{"formula": "monoclinic Li2SnO3", "sg": "C2/c", "xc": "r2SCAN meta-GGA", "total magnetic moment per atom [μ_B/atom]": 0.00}
{"formula": "CoCu3", "sg": "C2/m", "case": "(010) surface, 3.7 Å film", "xc": "HISS", "total magnetic moment per atom [μ_B/atom]": 0.51}
{"formula": "Ni5Au", "sg": "P4/mmm", "xc": "optB88-vdW", "total magnetic moment per atom [μ_B/atom]": 0.46}
{"formula": "RbNpCl5", "sg": "#15", "xc": "r²SCAN+rVV10", "total magnetic moment per atom [μ_B/atom]": 0.00}
{"formula": "La2LuTh4N7", "sg": "P1", "xc": "r2SCAN meta-GGA", "total magnetic moment per atom [μ_B/atom]": 0.00}
{"formula": "PaVO5", "sg": "#57", "xc": "HSE06 hybrid DFT", "total magnetic moment per atom [μ_B/atom]": 0.00}
{"formula": "spinel nickel germanate", "case": "-2% biaxial strain parallel to (001)", "xc": "r2SCAN meta-GGA", "total magnetic moment per atom [μ_B/atom]": 0.57}
{"formula": "Ba3MoOSe4", "sg": "#2", "xc": "r2SCAN meta-GGA", "total magnetic moment per atom [μ_B/atom]": 0.00}
{"formula": "Li7Cu2N3", "sg": "R-3m", "xc": "r²SCAN+rVV10", "total magnetic moment per atom [μ_B/atom]": 0.00}
{"formula": "NpPt3", "sg": "#194", "xc": "r2SCAN meta-GGA", "total magnetic moment per atom [μ_B/atom]": 0.01}
{"formula": "TcClF3", "sg": "#65", "xc": "r²SCAN+rVV10", "total magnetic moment per atom [μ_B/atom]": 0.00}
{"formula": "TlCeTe2", "sg": "#166", "xc": "r²SCAN+rVV10", "total magnetic moment per atom [μ_B/atom]": 0.00}
{"formula": "CsFeF6", "sg": "#166", "case": "in the CsOsF6 lattice", "xc": "HSE06 hybrid DFT", "total magnetic moment per atom [μ_B/atom]": 0.38}
{"formula": "PtVO4", "sg": "I41md", "xc": "r2SCAN meta-GGA", "total magnetic moment per atom [μ_B/atom]": 0.00}
{"formula": "Mn2GeSe4", "sg": "#121", "case": "-2.4% strain along [001], no Poisson relaxation", "xc": "r2SCAN meta-GGA", "remark": "doubtful: it relaxed to a cell whose proportions differ from the given one's by over 8%", "total magnetic moment per atom [μ_B/atom]": 0.00}
{"formula": "ZnMnS2", "sg": "#115", "xc": "HSE06 hybrid DFT", "total magnetic moment per atom [μ_B/atom]": 0.00}